DFT results

Compound & Space group & Theory & Mixing energy relative to MgZn$_{5}$O$_{6}$ and MgCd$_{5}$O$_{6}$ in the C2 structure [meV atom⁻¹] \\
\hline
monoclinic Cd$_{4}$MgO$_{6}$Zn & C2 & PBEsol & 6.704 \\